At the DFT (PBEsol) level, SrPt2Al (R-3m) shows a volume of the conventional unit cell (hexagonal axes) of 257.6 Å³ and a number of formula units Z of 3.
At the hybrid DFT (HSE06) level, Ag$_{3}$In intermetallic (I4/mmm, No. 139) shows a cell volume (8 atoms) of 149.5 Å³.
At the TPSS level, NbC (P63/mmc) shows a cell volume V (4 atoms) of 48.21 Å³.
According to DFT (PBE), RbCaF3 (Pm-3m) has a cell volume (5 atoms) of 92.00 Å³.
At the BEEF-vdW level, cubic perovskite BaNbO$_{3}$ (Pm-3m, No. 221) shows a unit cell volume of 70.65 Å³ and a number of atoms in the cell of 5.
According to PET-OMat-S (machine-learned potential), Ge$_{13}$C (I-4m2, No. 119) has a cell volume V (28 atoms) of 615.0 Å³.
According to DFT-LDA, wurtzite gallium phosphide (P6$_{3}$mc, No. 186) has a unit-cell volume of 80.22 Å³ and a number of atoms in the cell of 4.
According to DFT (r2SCAN), TiNbWBi intermetallic (P4/nmm, No. 129) has a unit cell volume of 163.8 Å³, a number of formula units Z of 2 and a volume per atom of 20.48 Å³.
At the HISS level, NbAu4 (C2/m) shows a unit cell volume (10 atoms) of 172.1 Å³ and a volume per atom of 17.21 Å³.
At the r2SCAN+rVV10 level, the lithium yttrium phosphide Li$_{3}$YP$_{2}$ (P-3m1, No. 164) shows a unit cell volume (Z = 1) of 95.88 Å³ and a volume per atom of 15.98 Å³.
According to r2SCAN+rVV10, Ba$_{6}$SbAs$_{2}$P (P2$_{1}$/c, No. 14) has a cell volume of 846.2 Å³ and a number of formula units Z of 2.
According to DFT (PBE), the tantalum niobium phosphide TaNb$_{2}$P$_{3}$ (Cm, No. 8) has a volume of the conventional unit cell of 192.9 Å³ and a number of formula units Z of 2.
At the DFT (PBEsol) level, PdSi (P213) shows a unit cell volume (8 atoms) of 112.0 Å³.
At the r2SCAN+U level, Ca2MnWO6 (#146) shows a unit cell volume (hexagonal axes, Z = 3) of 370.5 Å³.
According to SevenNet-l3i5 (machine-learned potential), Pb$_{2}$GeSiO$_{8}$ (Pmmm, No. 47) has a unit-cell volume of 139.6 Å³ and a number of atoms in the cell of 12.
According to PET-OMat-S (machine-learned potential), CeRhP (I41md) has a unit cell volume of 231.9 Å³ and a number of formula units Z of 4.
At the r2SCAN+rVV10 level, the tungsten aluminum sulfide WAlS$_{4}$ (Cmmm, No. 65) shows a volume of the conventional unit cell of 225.2 Å³, a number of atoms in the cell of 12 and a volume per atom of 18.77 Å³.
At the PBEsol+D3 level, the cesium lithium bromide CsLiBr$_{2}$ (Immm, No. 71) shows a cell volume V of 526.2 Å³ and a number of formula units Z of 4.
At the DFT-LDA level, tungsten trioxide (WO$_{3}$) (P-42$_{1}$m, No. 113) shows a unit cell volume (16 atoms) of 219.5 Å³ and a volume per atom of 13.72 Å³.
According to PET-OMAD-S (machine-learned potential), the tin silicide SnSi$_{15}$ (Amm2, No. 38) has a unit-cell volume of 664.5 Å³, a number of formula units Z of 2 and a volume per atom of 20.77 Å³.
According to r2SCAN+U, the copper magnesium tungsten oxide CuMg$_{2}$WO$_{6}$ (P1, No. 1) has a cell volume of 109.6 Å³ and a number of formula units Z of 1.
According to DFT (r2SCAN), Zr$_{4}$C$_{2}$NO (P2/m, No. 10) has a cell volume V (Z = 1) of 100.8 Å³.
At the SevenNet-0 (machine-learned potential) level, TbSCl (P4/nmm, No. 129) shows a unit cell volume of 126.6 Å³, a number of formula units Z of 2 and a volume per atom of 21.10 Å³.
According to DFT (r2SCAN), the hafnium zirconium tungsten carbide HfZrWC$_{3}$ (P6$_{3}$mc, No. 186) has a conventional cell volume (Z = 2) of 141.0 Å³.
According to PET-OMat-S+D3(BJ) (machine-learned potential), ilmenite cadmium metastannate has a cell volume V (hexagonal axes) of 399.5 Å³ and a number of formula units Z of 6.
At the hybrid DFT (HSE06) level, VW intermetallic (Cmmm, No. 65) shows a cell volume V of 57.96 Å³, a number of atoms in the cell of 4 and a volume per atom of 14.49 Å³.
According to DFT (PBEsol), Cs4Au3I13 (Im-3) has a unit-cell volume (40 atoms) of 1699 Å³ and a volume per atom of 42.47 Å³.
According to DFT (PBEsol), argutite (germanium dioxide) has a volume of the unit cell (6 atoms) of 56.44 Å³.
According to HSE06+D3, CaHg2Cd2O4(OH)Cl (R-3m) has a unit cell volume (hexagonal axes) of 1150 Å³ and a number of formula units Z of 6.
According to MACE-MPA-0 (machine-learned potential), the copper manganese arsenide CuMnAs (P4/nmm, No. 129) (remark: not the ground state) has a unit cell volume (6 atoms) of 88.06 Å³.
According to N12, the magnesium silver indium selenide MgAgInSe$_{3}$ (Cm, No. 8) has a cell volume (Z = 2) of 324.3 Å³.
According to DFT (r2SCAN), the gallium aluminum antimonide Ga$_{3}$Al$_{2}$Sb$_{5}$ (I-4m2, No. 119) has a unit cell volume of 582.0 Å³ and a number of formula units Z of 2.